DFT results

* La4IrCu [P21/m]: r2SCAN reflectance trough wavelength 440 nm, reflectivity at the dip 44 %
* Sc4RhCu2Ag [R-3m]: r2SCAN reflectance trough wavelength 440 nm, reflectivity at the dip 31 %
* Nb4AuZnC2 [P-6m2]: r2SCAN reflectance trough wavelength 570 nm, reflectivity at the dip 49 %
* CaY3Au4 [R-3m]: r2SCAN reflectance trough wavelength 450 nm, reflectivity at the dip 28 %
* Ca2Ni3ZnP4 [P-4m2]: r2SCAN reflectance trough wavelength 500 nm, reflectivity at the dip 29 %
* Y2Ru2In [P4/mbm]: r2SCAN reflectance trough wavelength 480 nm, reflectivity at the dip 55 %
* BaRh2Bi2 [P21/m]: r2SCAN+rVV10 reflectance trough wavelength 390 nm, reflectivity at the dip 30 %
* Ca2BN2 [I4/mmm]: r2SCAN reflectance trough wavelength 420 nm, reflectivity at the dip 4 %